Simulation summary

* monoclinic Na$_4$InGa$_3$Bi$_2$Sb$_{14}$ (Pm, No. 6), temperature: 600, bands: hse06, carriers: electrons, doping: 19: AMSET without the carriers' screening of phonons (r2SCAN's bands fitted to HSE06's, with spin-orbit coupling) fraction of electron scattering due to polar phonons in the pure crystal at 600 K 83 %, polar optical phonon scattering rate of electrons in the pure crystal at 600 K 55.5 per ps, electrical conductivity at an electron concentration of 10¹⁹ cm⁻³ and 600 K (AMSET) 92 S/cm, S (AMSET, n$_e$ = 10¹⁹ cm⁻³, T = 600 K) -360 μV/K